* C26H27NO4 (space group P1): r2SCAN+rVV10 mean net atomic charge of C from Bader analysis 0.17 e, mean net atomic charge of H from Bader analysis 0.05 e, mean net atomic charge of O from Bader analysis -1.18 e, mean net atomic charge of N from Bader analysis -1.09 e
* thortveitite-type scandium pyrogermanate, mobile holes (h⁺): r2SCAN+SOC (remark: The holes are so heavy that they may hop rather than move in bands, which the calculation assumes) Seebeck coefficient at 600 K and a carrier concentration of 1e+18 cm⁻³ 848 uV/K, Seebeck coefficient at 600 K and a carrier concentration of 1e+19 cm⁻³ 650 uV/K, Seebeck coefficient at 600 K and a carrier concentration of 1e+20 cm⁻³ 451 uV/K, Seebeck coefficient at 600 K and a carrier concentration of 1e+21 cm⁻³ 253 uV/K
* RbNa2Np3S8 (space group Cm): r2SCAN+rVV10 shifted to the HSE06 gap refractive index at 589 nm for light polarized at 6° to a 1.99, index of refraction at 589 nm almost perpendicular to the ab-plane 2.23, refractive index along the b axis at 589 nm 2.45
* AgAuK2 (space group Cmcm): r2SCAN+rVV10, for the best-conducting or the mean polarisation energy of the lowest-lying plasmon mode for the most conducting or the mean polarization 3.63 eV